Calculations on a Ca vacancy defect in orthorhombic PdCa₂O₄ in Pbam with r2SCAN with HSE06 band edges yield an unpaired electron number in the q = 0 state of 0.00, an unpaired electron number in the q = -1 state of 1 and an unpaired electron number in the q = -2 state of 0.00.
Calculations on a Cl dopant on an O site in orthorhombic ScYO₃ in Ibca (16f lattice site located at 0.12, 0.11, 0.16) with r2SCAN with HSE06 band edges yield an unpaired electron number in the q = +1 state of 0.00, an unpaired electron number in the q = 0 state of 1 and an unpaired electron number in the q = -1 state of 0.00.
Calculations on an Al interstitial in pyrophyllite dehydroxylate (Al₂Si₄O₁₁) with r2SCAN+rVV10 with HSE06 band edges yield an unpaired electron number in the q = +3 state of 0.00, an unpaired electron number in the q = +2 state of 1, an unpaired electron number in the q = +1 state of 0.00, an unpaired electron number in the q = 0 state of 1 and an unpaired electron number in the q = -1 state of 0.00.
With r2SCAN with HSE06 band edges, we obtain for a Ba interstitial in monoclinic BaTe₄O₉ in C2/c (remark: further charges may be stable) an unpaired electron number in the q = +2 state of 0.00, an unpaired electron number in the q = +1 state of 1 and an unpaired electron number in the q = 0 state of 0.00.
With r2SCAN with HSE06 band edges, we obtain for a Ba dopant on a K site in orthorhombic KCa₄B₃O₉ in Ama2 an unpaired electron number in the q = +1 state of 0.00, an unpaired electron number in the q = 0 state of 1, an unpaired electron number in the q = -1 state of 0.00, an unpaired electron number in the q = -2 state of 1 and an unpaired electron number in the q = -3 state of 0.00.
Calculations on a H interstitial defect in cubic PtRb₂Cl₆ in Fm3̄m with r2SCAN+rVV10 with HSE06 band edges yield an unpaired electron number in the q = +1 state of 0.00, an unpaired electron number in the q = 0 state of 1 and an unpaired electron number in the q = -1 state of 0.00.
With r2SCAN+rVV10 with HSE06 band edges, we obtain for Se on Br's site in Nb3SBr7 in P3m1 (site 3d at 0.83 0.17 0.73) an unpaired electron number in the q = +1 state of 0.00, an unpaired electron number in the q = 0 state of 1 and an unpaired electron number in the q = -1 state of 0.00.
With r2SCAN with HSE06 band edges, we obtain for a Ta dopant on a Zr site in NZP-type RbZr₂P₃O₁₂ an unpaired electron number in the q = +1 state of 0.00, an unpaired electron number in the q = 0 state of 1 and an unpaired electron number in the q = -1 state of 2.
Calculations on a P vacancy defect in rhombohedral SrLi₄P₂ in R3̄m with r2SCAN with HSE06 band edges (remark: further charges may be stable) yield an unpaired electron number in the q = +2 state of 1 and an unpaired electron number in the q = +1 state of 0.00.
Calculations on interstitial Al in kyanite-type Al2GeO5 in P-1 with r2SCAN with HSE06 band edges (remark: further charges may be stable) yield an unpaired electron number in the q = +3 state of 0.00, an unpaired electron number in the q = +2 state of 1 and an unpaired electron number in the q = +1 state of 0.00.
With r2SCAN+rVV10 with HSE06 band edges, we obtain for Cd on Ag's site in CsAgCl2 in Cmcm an unpaired electron number in the q = +1 state of 0.00, an unpaired electron number in the q = 0 state of 1 and an unpaired electron number in the q = -1 state of 0.00.
Calculations on a N dopant on an O site in monoclinic Ta₃LaO₉ in C2/m (Wyckoff position 8j (0.01, 0.24, 0.77)) with r2SCAN with HSE06 band edges (remark: further charges may be stable) yield an unpaired electron number in the q = +3 state of 0.00, an unpaired electron number in the q = +2 state of 1, an unpaired electron number in the q = 0 state of 1 and an unpaired electron number in the q = -1 state of 0.00.
Calculations on N vacancy in w-BN in P63mc with r2SCAN with HSE06 band edges (remark: further charges may be stable) yield an unpaired electron number in the q = +3 state of 0.00, an unpaired electron number in the q = +2 state of 1, an unpaired electron number in the q = +1 state of 0.00 and an unpaired electron number in the q = -3 state of 0.00.
Calculations on a Li dopant on a Zn site in LN-type SnZnO₃ with r2SCAN with HSE06 band edges yield an unpaired electron number in the q = +1 state of 0.00, an unpaired electron number in the q = 0 state of 1 and an unpaired electron number in the q = -1 state of 0.00.
With r2SCAN with HSE06 band edges, we obtain for Si vacancy in AlSiP3 in Pnma an unpaired electron number in the q = +2 state of 0.00 and an unpaired electron number in the q = +1 state of 1.
Calculations on a H interstitial defect in rhombohedral PdZnSr₃O₆ in R3̄c with r2SCAN with HSE06 band edges yield an unpaired electron number in the q = +1 state of 0.00, an unpaired electron number in the q = 0 state of 1 and an unpaired electron number in the q = -1 state of 0.00.
Calculations on O on P's site in wurtzite BP in P63mc with r2SCAN with HSE06 band edges yield an unpaired electron number in the q = +1 state of 0.00, an unpaired electron number in the q = 0 state of 1 and an unpaired electron number in the q = -1 state of 0.00.
With r2SCAN with HSE06 band edges, we obtain for interstitial O in RbLaW2O8 in C2/m an unpaired electron number in the q = +2 state of 0.00, an unpaired electron number in the q = +1 state of 1, an unpaired electron number in the q = 0 state of 0.00 and an unpaired electron number in the q = -2 state of 0.00.
Calculations on a Sb dopant on a Ge site in tetragonal HgAg₂GeS₄ in I4̄2m with r2SCAN with HSE06 band edges yield an unpaired electron number in the q = +1 state of 0.00 and an unpaired electron number in the q = 0 state of 1.
With r2SCAN+rVV10 with HSE06 band edges, we obtain for As on S's site in beta-GaS in P63/mmc an unpaired electron number in the q = 0 state of 1 and an unpaired electron number in the q = -1 state of 0.00.
Calculations on a Mg interstitial in orthorhombic MgBaF₄ in Cmc2₁ with r2SCAN with HSE06 band edges (remark: further charges may be stable) yield an unpaired electron number in the q = +2 state of 0.00, an unpaired electron number in the q = +1 state of 1 and an unpaired electron number in the q = 0 state of 0.00.
Calculations on a Ni dopant on a Zn site in brannerite-type V₂ZnO₆ with r2SCAN with HSE06 band edges yield an unpaired electron number in the q = +2 state of 0.00, an unpaired electron number in the q = +1 state of 1, an unpaired electron number in the q = 0 state of 2 and an unpaired electron number in the q = -1 state of 1.
With r2SCAN with HSE06 band edges, we obtain for Si vacancy in Y3CuSiS7 in P63 (remark: further charges may be stable) an unpaired electron number in the q = +2 state of 0.00, an unpaired electron number in the q = +1 state of 1, an unpaired electron number in the q = 0 state of 0.00, an unpaired electron number in the q = -2 state of 0.00 and an unpaired electron number in the q = -4 state of 0.00.
With r2SCAN+rVV10 with HSE06 band edges, we obtain for a Se vacancy defect in monoclinic PdSe₂ in P2₁/c an unpaired electron number in the q = 0 state of 0.00, an unpaired electron number in the q = -1 state of 1 and an unpaired electron number in the q = -2 state of 0.00.